| Compound | Space group | Case | Theory | Result |
|---|---|---|---|---|
| Li2P2Th | No. 164 | - | r2SCAN | average self-force constant of Li 42 N/m; average self-force constant of Th 165 N/m; average self-force constant of P 109 N/m |
| ordered PbS0.75Te0.25 | No. 38 | neutral Te vacancy (V_Te), 32-atom simulation cell | HSE06 | calculated widest band gap in the vicinity of the Fermi level 0.256 eV; calculated gap between the highest occupied and lowest unoccupied levels 0.256 eV |
| KCuO2 (potassium cuprate(III)) | No. 63 | - | DD-r²SCANH with spin-orbit coupling | lowest direct band-to-band transition energy minus band gap in DD-r2SCANH 0.37 eV |
| CsO8PSb2 | No. 12 | - | r2SCAN | electron density-of-states effective mass 0.45 m0; effective DOS N_c (T = 300 K) 7.5e+18 cm⁻³; energy of the next conduction band above the lowest one 0.63 eV; effective hole mass 9.0 m0; m*_DOS,h 17 m0; effective density of states for holes at T = 300 K 1.7e+21 cm⁻³ |